Computed values

Formula & Symmetry & Theory & Result \\
\hline
Ti2TaC2Bi & P63/mmc & r2SCAN & unit-cell volume (Z = 2) 169.7 Å³; volume per atom 14.14 Å³ \\
NdGa3(BO3)4 & R32 & HSE06 & unit-cell volume (hexagonal axes) 588.0 Å³; number of formula units Z 3 \\
SrPbCr$_2$O$_8$ & I-4m2 & PBEsol & unit-cell volume 368.7 Å³; number of formula units Z 2; volume per atom 15.36 Å³ \\
C10H12N2O4 & P-1 & r2SCAN+D3(BJ) & unit-cell volume 239.5 Å³; number of formula units Z 1 \\
Y$_7$TiW$_7$SiO$_{32}$ & P1 & r2SCAN+U & unit-cell volume (48 atoms) 589.0 Å³ \\
Mo2Ru4AgAl & R-3m & PBEsol & unit-cell volume (hexagonal axes) 341.7 Å³; number of formula units Z 3 \\
RbKHgO$_2$ & Cmcm & MACE-MPA-0 (machine-learned potential) & unit-cell volume (20 atoms) 486.4 Å³ \\
YInGeMoS8 & I-4m2 & PBEsol & unit-cell volume 573.1 Å³; number of formula units Z 2 \\
Ta$_6$W$_5$Mo & Immm & EAM (force field) & unit-cell volume 402.3 Å³; number of formula units Z 2 \\
MgV$_5$O$_{10}$ & P1 & r2SCAN+U+rVV10 & unit-cell volume (Z = 1) 173.0 Å³ \\
HfNbC$_2$ & R-3m & r2SCAN & unit-cell volume (hexagonal axes) 141.8 Å³; number of formula units Z 3 \\
Ni$_7$Fe$_{22}$O$_{40}$ & C2 & r2SCAN+U & unit-cell volume 1459 Å³; number of formula units Z 2 \\